DFT results

We ran PBE0 on CdV2O6 (C2/m, #12) and found that its magnetic moment is 0.00 μB per formula unit.

When Zr3FeZn (Fmmm, #69) is calculated with DFT (r2SCAN), the magnetic moment is 0.00 μB per formula unit.

We ran DFT (r2SCAN) on RbAgCuTaTe4 (Ama2, #40) and found that its magnetic moment is 0.00 μB per formula unit.

When KNaPuCl6 (Cm) is calculated with DFT (r2SCAN) (remark: doubtful: the cell isn't fully relaxed; another spin order may be lower), the magnetic moment is 4.00 μB per formula unit.

We ran OFR2 on CoNi3 (P63/mmc) and found that its magnetic moment is 3.79 μB per formula unit.

We ran WC on RuCo3Si4 (R3, #146) (remark: doubtful: differences from other cells or methods may come from unequal k-meshes, smearings or other settings; other calculations of this phase find no net moment) and found that its magnetic moment is 0.69 μB per formula unit.

When Ra4CrO5 (Cmcm, #63) is calculated with r²SCAN+U+rVV10, the magnetic moment is 0.00 μB per formula unit.

When NaPu2F8 (P-1) is calculated with DFT (r2SCAN), the magnetic moment is 9.00 μB per formula unit.

We ran DFT-PBEsol on CrNi4Au3 (I4/mmm) (remark: another spin order may be lower) and found that its magnetic moment is 2.94 μB per formula unit.

When GeO2 (P-31m, #162) is calculated with hybrid DFT (HSE06), the magnetic moment is 0.00 μB per formula unit.

When Te5Se (C2/c, #15) is calculated with DFT (r2SCAN), the magnetic moment is 0.00 μB per formula unit.

When Li2HfAs2 (P-3m1, #164) is calculated with r²SCAN+rVV10, the magnetic moment is 0.00 μB per formula unit.

When MnGe4Se5 (I4, #79) is calculated with DFT (r2SCAN) (remark: not the ground state), the magnetic moment is 5.0 μB per formula unit.

When Bi2O3 (R32, #155) is calculated with DFT-PBE, the magnetic moment is 0.00 μB per formula unit.

When LiAgMnF6 (P-3, #147) is calculated with PBE+U (remark: another spin order may be lower), the magnetic moment is 3.00 μB per formula unit.

We ran r²SCAN+rVV10 on TiRhAs (Pnma, #62) and found that its magnetic moment is 0.00 μB per formula unit.

We ran r²SCANh on layered perovskite Cs3Sb2Br9 and found that its magnetic moment is 0.00 μB per formula unit.

When Zn2TeSe (P-4m2, #115) is calculated with HSE06+D3, the magnetic moment is 0.00 μB per formula unit.

When NaAu3Se2 (P-3m1, #164) is calculated with DFT (r2SCAN), the magnetic moment is 0.00 μB per formula unit.

When ScGaO3 (P6_3cm, #185) is calculated with hybrid DFT (HSE06), the magnetic moment is 0.00 μB per formula unit.

We ran r²SCAN+rVV10 on Ba2EuO2I2 (I4/mmm, #139) (remark: the magnetic order is undecided) and found that its magnetic moment is 6.97 μB per formula unit.

When La2SnSe5 (Pbam, #55) is calculated with r²SCAN+rVV10, the magnetic moment is 0.00 μB per formula unit.

When AgInP2O7 (P2_1/c, #14) is calculated with DFT (r2SCAN), the magnetic moment is 0.00 μB per formula unit.

We ran RPBE+U on HgBa2FeO4 (P4/mmm, #123) (remark: another spin order may be lower) and found that its magnetic moment is 3.96 μB per formula unit.

We ran DFT (r2SCAN) on Ir2Be2Si (I4/mmm) and found that its magnetic moment is 0.00 μB per formula unit.

We ran DFT (r2SCAN) on ilmenite CdSnO3 (R-3, #148) and found that its magnetic moment is 0.00 μB per formula unit.

When ZrPdSn (F-43m) is calculated with vdW-DF3-opt2, the magnetic moment is 0.00 μB per formula unit.

We ran r²SCAN+rVV10 on NaCu2InI6 (C2/m, #12) and found that its magnetic moment is 0.00 μB per formula unit.

When CaCO3 (P6_322, #182) is calculated with optB86b-vdW, the magnetic moment is 0.00 μB per formula unit.

We ran r²SCAN+U on MnPdPt2O6 (P1, #1) and found that its magnetic moment is 5.0 μB per formula unit.

When VRhSb (F-43m, #216) is calculated with DFT (r2SCAN), the magnetic moment is 0.00 μB per formula unit.

We ran r²SCAN+rVV10 on HfVO4 (I-4m2) (remark: another spin order may be lower) and found that its magnetic moment is 1.00 μB per formula unit.